crystal  symmetry  method  result
WMoIrAg  Pmm2  PBEsol  unit-cell volume (8 atoms) 121.9 Å³
Rb2Hg3Sn2S8  P-1  r2SCAN  volume of the unit cell 441.7 Å³; number of atoms in the cell 15